Sc4HfAu5 [P4/mmm, #123] | r2SCAN | plasma frequency: 5.34 eV | root mean square (RMS) electron velocity on the Fermi surface: 5.80 ×10⁵ m/s | ρλ: 10.5 ×10⁻¹⁶ Ω m² | ħω_p,min: 5.16 eV | largest principal value of ωp: 5.42 eV | ρλ product along the best axis: 9.85 ×10⁻¹⁶ Ω m²